First-principles data

At the Boltzmann equation in r2SCAN level, ZnBeSi<sub>2</sub>N<sub>4</sub> (Pc, monoclinic) (temperature: 300) shows a r2SCAN direction-averaged lattice thermal conductivity κ<sub>L</sub> at 300 K of 36.84 W/m-K, a smallest principal value of the lattice thermal conductivity tensor at 300 K from the Boltzmann transport equation with r²SCAN of 34.04 W/m-K, a κ<sub>ph</sub> anisotropy ratio (max/min, 300 K, r2SCAN-BTE) of 1.18, a mean relative phonon linewidth at 300 K (BTE, r2SCAN) of 0.44 % and a relative coherence contribution to the lattice thermal conductivity at 300 K (BTE, r2SCAN) of 0.53 %.